Compound, Symmetry, Theory, Resistivity times mean free path along worst axis [×10⁻¹⁶ Ω m²]
tetragonal Sr₂Cu₃Ga₄Ge, "P4̄m2, no. 115", DFT (r2SCAN), 27.6